{"formula": "ordered AlSb₀.₅P₀.₅", "sg": "P-4m2", "xc": "PBE+D3(BJ)", "alloy formation enthalpy from the F-43m parent compounds AlP and AlSb [meV/atom]": 74.87}